DFT results

Compound; Theory; Minimum atom–atom distance between film and substrate [Å]; Interfacial dipole [eV]
YbHg(100) grown on IrF₃(011̄2); r2SCAN+rVV10; 2.22; -4.01